Computed values

BaAsTeO6 (P312, no. 149) by r2SCAN → absorption cross section per unit volume of a small sphere in water from 400 to 700 nm 1.3 μm²/μm³, absorption cross section per unit volume of a small sphere in water from 700 to 1350 nm 0.24 μm²/μm³